{"compound": "epsilon-bismuth(III) oxide", "system": "-1.2% isotropic strain within the (001) plane", "method": "HSE06", "computed band gap [eV]": 3.24, "lab value": "unstrained Bi2O3 (α, monoclinic, P21/c): band gap = 2.85 eV"}
{"compound": "rhombohedral ordered Hg0.375Cd0.375Zn0.25S", "space_group": "R3m", "method": "HSE06", "computed band gap [eV]": 1.56}
{"compound": "cubic potassium hydride", "space_group": "Fm-3m", "method": "GW (G0W0 from r2SCAN)", "computed band gap [eV]": 6.30}
{"compound": "La2Ag2SiSn", "space_group": "P3m1", "method": "PBEsol", "computed band gap [eV]": 0.00}